HSEsol predicts that Al4N3P in Pmm2, #25 has a lowest optical phonon frequency at Γ (imaginary shown as negative) of 171.7 cm^-1. hybrid DFT (HSE06) predicts that Fe2BiSbO8 in Immm, #71 (uniaxially strained by +2.4% along [100]) has a lowest optical phonon frequency at Γ (imaginary shown as negative) of 80.63 cm^-1. DFT-PBEsol gives Mg2SeTe in I-42d, #122 (biaxial ε_∥ = -0.75%, (100) plane) a lowest optical phonon frequency at Γ (imaginary shown as negative) of 58.19 cm^-1, a directionally averaged lattice thermal conductivity κ_L at 300 K of 6.937 W/m-K, a κ_L (⊥ c, 300 K) of 6.993 W/m-K, a c-axis lattice thermal conductivity at 300 K of 6.827 W/m-K and a κ_l,avg (300 K, no isotope scattering) of 7.158 W/m-K. MACE-MPA-0 (machine-learned potential) predicts that Cd2Zn2SeTe3 in P3m1, #156 has a lowest optical phonon frequency at Γ (imaginary shown as negative) of 25.59 cm^-1. SevenNet-0 (machine-learned potential) predicts that Fe6CoSi in P4/mmm, #123 has a lowest optical phonon frequency at Γ (imaginary shown as negative) of 29.35 cm^-1. PET-OMat-S (machine-learned potential) gives Hf3ZrCN3 in I4mm a lowest optical phonon frequency at Γ (imaginary shown as negative) of 113.5 cm^-1. DFT-PBEsol predicts that Ni2Co3Pd in P-6m2 (-1.5% biaxial strain in the (11-20) plane, other dimensions held) has a lowest optical phonon frequency at Γ (imaginary shown as negative) of 76.43 cm^-1. DFT (r2SCAN) predicts that Mo3N in P-6m2 has a lowest optical phonon frequency at Γ (imaginary shown as negative) of -44.02 cm^-1. DFT (r2SCAN) gives Cd4Zn2SeS3Te2 in C2, #5 (biaxial ε_∥ = -1.5%, (001) plane) a lowest optical phonon frequency at Γ (imaginary shown as negative) of 34.82 cm^-1. DFT (r2SCAN) gives CsAu2F3 in Immm, #71 (at the lattice parameters of CsAg2F3) a lowest optical phonon frequency at Γ (imaginary shown as negative) of -58.51 cm^-1. hybrid DFT (HSE06) predicts that In3Al2P4Sb in Imm2, #44 (uniaxially strained by -1.6% along [100]) has a lowest optical phonon frequency at Γ (imaginary shown as negative) of 46.20 cm^-1. PET-MAD-S 1.6 (machine-learned potential) gives Ga3AlSb2As2 in Pmm2, #25 a lowest optical phonon frequency at Γ (imaginary shown as negative) of 55.36 cm^-1. DFT-PBEsol gives Zn3LaAl8 in P3m1, #156 a lowest optical phonon frequency at Γ (imaginary shown as negative) of -85.50 cm^-1. DFT (r2SCAN) predicts that AgBC4N4 (silver tetracyanoborate) in P-43m, #215 (+2.25% [111] uniaxial strain, lateral dimensions fixed) has a lowest optical phonon frequency at Γ (imaginary shown as negative) of 52.57 cm^-1, a mean high-frequency relative permittivity of 2.386, a direction-averaged n(0) of 1.545 and a Δn (n_e − n_o) of 0.011. hybrid DFT (HSE06) predicts that BaSrCa2P2O in I4mm, #107 has a lowest optical phonon frequency at Γ (imaginary shown as negative) of 82.39 cm^-1. DFT-PBEsol gives Cd3ZnTe4 in R3m a lowest optical phonon frequency at Γ (imaginary shown as negative) of 24.44 cm^-1.